DFT results

[DFT (r2SCAN)] Sr2Rh3 [Cmce]: net moment per formula unit = 0.00 μB
[DFT (r2SCAN)] Bi2Ni2Ga2O9 [Pbam] (remark: another spin order may be lower): net magnetic moment = 2.00 μB/formula unit
[DFT (r2SCAN)] ScFeZn [Imma]: magnetic moment per formula unit = 0.00 μB
[r²SCAN+U] NiMnVO4 [Imma]: magnetic moment = 0.00 μB/formula unit
[DFT (r2SCAN)] Sr3SnO5 [Imma]: total magnetic moment per formula unit = 0.00 μB
[DFT (r2SCAN)] CsSc4Ir12Zn2Sn2 [I4/mmm]: net moment m per formula unit = 0.00 Bohr magnetons
[hybrid DFT (HSE06)] Fe4Co [Fmmm]: net moment per formula unit = 12.95 μB
[DFT (r2SCAN)] Mo2Ge2C [P6_3/mmc]: magnetic moment = 0.00 μB per formula unit
[DFT (r2SCAN)] CeLuCu2O2Te2 [P4mm]: magnetic moment = 1.00 μB/formula unit
[DFT (PBEsol)] CoNiAl2O6 [R3] (remark: other calculations of this phase find no net moment): net moment = 1.0 μB/formula unit
[DFT (r2SCAN)] NbVC2 [R-3m]: net moment = 0.00 μB/formula unit
[r²SCAN+rVV10] Hf3P2S3 [R-3m]: total magnetic moment = 0.00 μB/formula unit
[r²SCAN+rVV10] hexagonal Ti6Sn5 (remark: the magnetic order is undecided): total spin moment per formula unit = 0.00 μB
[rev-vdW-DF2] VPtTe4 [P2/m] (remark: other calculations of this phase find no net moment): magnetic moment = 1.56 μB/formula unit
[r²SCAN+D4] 2H-tungsten disulfide: magnetic moment = 0.00 μB per formula unit
[DFT (PBE)] L10 NiFe [P4/mmm]: total spin moment = 3.34 μB/formula unit
[rev-vdW-DF2] orthorhombic thallium(I) bromide: magnetic moment per formula unit = 0.00 μB
[r²SCANh] Na3LiW4Mo2Se8 [P-1]: net moment m per formula unit = 0.00 Bohr magnetons
[r²SCAN+U] K2Co(SeO4)2·2H2O [P-1]: magnetic moment = 0.00 μB/formula unit
[r²SCAN+U] CuSnF6 [C2/c]: net moment = 0.00 μB/formula unit
[SCAN] MoFeSn [P6_3/mmc]: total spin moment = 0.00 μB per formula unit
[r²SCAN+U] Mn2Au2O5 [C2/m]: net magnetic moment = 0.00 μB per formula unit
[PBEsol+SOC] CoPtNi6 [P-6m2]: magnetic moment = 5.83 μB per formula unit
[DFT (r2SCAN)] NbCu3Pb10 [I4/m]: magnetic moment = 0.00 μB per formula unit
[DFT (PBE)] Na4WO5 [C2/c]: M_tot = 0.00 μB per formula unit
[DFT-LDA] Mn3Co6Ga2Ge [P-3m1] (remark: another spin order may be lower): total magnetic moment per formula unit = 13.07 μB
[PBE+U] In2CrNiO6 [P21/c] (remark: another spin order may be lower): net moment m per formula unit = 4.0 Bohr magnetons
[DFT (PBEsol)] Co3Pd5 [P4/mmm]: total magnetic moment per formula unit = 7.42 μB
[DFT (r2SCAN)] Li2MgGa [P-43m]: magnetic moment = 0.00 μB per formula unit
[r²SCAN+rVV10] BeCN2 [P3_221]: net moment = 0.00 μB/formula unit
[r²SCAN+rVV10] KInGeTe4 [I-4]: magnetic moment per formula unit = 0.00 μB
[DFT (r2SCAN)] Hf3Ni3Zn3H2 [P-62m]: total spin moment per formula unit = 0.00 μB